First-principles data

Compound, Symmetry, Case, Functional, Remark, Result
triclinic La3Re2O9, P-1, -, r²SCAN shifted to the HSE06 gap, -, long-wavelength index of refraction 2.48; optical dielectric constant 6.17; refractive index at 589 nm 2.60; long-wavelength birefringence 0.209; birefringence Δn at 589 nm 0.593; threshold energy for direct absorption of 1 per micrometer 1.31 eV
tetragonal VMoO5, P4/n, O 1s level, r²SCAN+U, -, E_B measured from E_VBM 529.42 eV
hexagonal Cs3UCl8, P6_3mc, -, r²SCAN+U, -, cesium electric field gradient (V_zz) -5.65 ×10²¹ V/m²; (V_xx − V_yy)/V_zz at the Cs site 0.04; modulus of the cesium nuclear quadrupole coupling e²Qq/h 0.468 MHz; highest nuclear quadrupole resonance frequency of cesium 0.100 MHz
cubic Ta2VIr, Fm-3m, -, r2SCAN, -, imaginary part of the dielectric constant due to interband transitions at 3 eV 19; imaginary part of the dielectric constant due to interband transitions at 5 eV 13
hexagonal Tb3CuGeSe7, P6_3, -, r²SCAN shifted to the HSE06 gap, -, n_⊥c (λ = 589 nm) 3.15; refractive index at 589 nm for light polarized along c 3.06
tetragonal CaNi2GeAs, I4mm, -, r2SCAN, -, Ni 3d electron count per atom (filled states) 8.9; occupied Ni 3d band center relative to the Fermi level -2.06 eV; Ge 4s electron count per atom (filled states) 1.6; occupied Ge 4s band center relative to the Fermi level -9.13 eV; Ge 4p electron count per atom (filled states) 3.3; occupied Ge 4p band center relative to the Fermi level -3.54 eV
NaTmMo2O8, I-4, -, r2SCAN, 4f levels left out, E_hull 0.0 meV per atom; D_calc 5.78 g/cc
orthorhombic NiCu2Au, Pmmm, -, r2SCAN, -, σ_abs/V for a small spherical nanoparticle in water at λ = 400–700 nm 19 μm²/μm³; σ_abs/V for a small spherical nanoparticle in water at λ = 700–1350 nm 4.1 μm²/μm³
CeCo4B4-type HoRh4B4, -, -, r2SCAN, -, reflectance at 450 nm 53 %; reflectance at 550 nm 51 %; reflectance at 633 nm 54 %; reflectance at 650 nm 55 %
cubic Fe4SnSb12, Im-3, -, r2SCAN, -, volume per atom 23 Å³/atom
monoclinic K2Pb2Te2S, C2/m, -, r²SCAN+rVV10, -, volume per atom 37 Å³/atom
Na2SrVO(PO4)2, Pnma, -, r²SCAN+U shifted to the HSE06 gap, -, threshold energy for direct absorption of 1 per micrometer 4.17 eV; computed excess of the optical onset over the energy gap 0.13 eV; threshold energy for direct absorption of 10 per micrometer 6.20 eV; direct contribution to the absorption coefficient at 589 nm 0.00 per μm; theoretical maximum power conversion efficiency of a 0.5 μm thick solar cell from direct absorption 0.0 %
tetragonal TaPt, P4/mmm, -, RPA@r²SCAN, -, ΔE_f -0.7 eV atom⁻¹
CsK2OsBr8, P2/m, -, r²SCAN+rVV10, -, modulus of the potassium nuclear quadrupole coupling e²Qq/h 1.73 MHz; highest nuclear quadrupole resonance frequency of potassium 0.881 MHz
cristobalite-like BPO4, -, mobile electrons, HSE06 + SOC, -, S at carrier concentration 1e+18 cm⁻³ and T = 300 K -418 uV/K; S at carrier concentration 1e+19 cm⁻³ and T = 300 K -226 uV/K; S at carrier concentration 1e+20 cm⁻³ and T = 300 K -76 uV/K
orthorhombic HfNi5, Cmmm, -, SCAN, doubtful: it includes the strain energy of another functional's geometry, ΔE_f -0.3 eV atom⁻¹